Calculated properties

Ga<sub>4</sub>AlN<sub>2</sub>As<sub>3</sub> in R3m
functional: optB86b-vdW
DOS near E<sub>F</sub> (about ±0.2 eV): 0.110 states/eV per atom

Ni2Sb3As in Pm
functional: r2SCAN
⟨ε<sub>2</sub>^inter⟩ (800–2500 nm): 27

BeO in P6<sub>3</sub>mc, interstitial Co diffusion, wurtzite, neutral charge state, unpaired electrons: 1
functional: r2SCAN
migration energy in the (0 0 1) plane: 0.40 eV
E<sub>m</sub> (3D, upper bound): 1.15 eV

RbLiLaBr5 in C2/c
functional: r2SCAN+rVV10
avg. Bader charge (Rb): 0.87 e
avg. Bader charge (Li): 0.90 e
avg. Bader charge (La): 2.03 e
avg. Bader charge (Br): -0.76 e

InSbBr6 in C2
functional: r2SCAN+rVV10
electron effective mass: 1.20 m0

ZrPd<sub>5</sub>Al<sub>4</sub> in P4/mmm
functional: r2SCAN
volume-normalized absorption cross section of a small nanosphere in water (400–700 nm): 31 μm²/μm³
volume-normalized absorption cross section of a small nanosphere in water (700–1350 nm): 3.8 μm²/μm³

Ti<sub>6</sub>O in P-31m
functional: r2SCAN
bulk elastic modulus: 142 GPa

tetragonal MoB(001) on top of half-Heusler NdPdBi(100)
functional: r2SCAN+rVV10
remark: this method failed a lab check: work of separation
work of separation: 2.05 J/m^2

Ca<sub>3</sub>In<sub>2</sub>As<sub>4</sub> in Pnnm, holes in the valence band
functional: HSE06 + SOC
thermopower at 600 K for a doping level of 1e+18 cm⁻³: 445 μV/K
thermopower at 600 K for a doping level of 1e+19 cm⁻³: 256 μV/K
thermopower at 600 K for a doping level of 1e+20 cm⁻³: 116 μV/K
thermopower at 600 K for a doping level of 1e+21 cm⁻³: 52 μV/K

Ni5Pt6Sn in Immm
functional: r2SCAN + SOC
spin magnetization: 0.41 T

LiNbO3-type MnSnO<sub>3</sub>
functional: r2SCAN+U
vibrational Helmholtz energy A<sub>vib</sub> at 50 K: 63 meV/atom
vibrational Helmholtz energy A<sub>vib</sub> at 100 K: 61 meV/atom
vibrational Helmholtz energy A<sub>vib</sub> at 200 K: 53 meV/atom
vibrational Helmholtz energy A<sub>vib</sub> at 298 K: 36 meV/atom
vibrational Helmholtz energy A<sub>vib</sub> at 600 K: -51 meV/atom
vibrational Helmholtz energy A<sub>vib</sub> at 1000 K: -223 meV/atom

AgBi<sub>4</sub>F<sub>13</sub> in I-4, Bi-on-Ag antisite defect, optimal growth conditions for forming the defect
functional: r2SCAN with HSE06 band edges
remark: further charges may be stable
formation energy at the VBM for charge state +2: -3.67 eV
formation energy at the VBM for charge state +1: -0.31 eV